Within r²SCAN shifted to the HSE06 gap, Ag2NiTi2Se6 (silver nickel titanium selenide) [P-31m, trigonal] is found to have an ordinary refractive index at 589 nm of 3.52 and an index of refraction for c-polarized light (589 nm) of 3.57. CHKN4O [P21/c] was studied in r²SCAN+rVV10 shifted to the HSE06 gap, where its principal refractive index at 589 nm (axis inclined 38° to c) equals 1.46, its refractive index nb at 589 nm equals 1.78 and its real part of the refractive index at 589 nm with the electric field 51° off the a axis equals 1.79. TiWO4 (titanium tungsten oxide) [P2/m, monoclinic] was studied in r²SCAN+U shifted to the HSE06 gap, where its real part of the refractive index at 589 nm with the electric field 37° off the a axis equals 2.54, its principal refractive index at 589 nm (axis inclined 36° to c) equals 2.51 and its principal refractive index at 589 nm (12° from b) equals 2.77. Fr4TcO5 (francium technetium oxide) [I4, tetragonal] was studied in r²SCAN shifted to the HSE06 gap, where its ordinary refractive index at 589 nm equals 2.39 and its index of refraction for c-polarized light (589 nm) equals 1.95.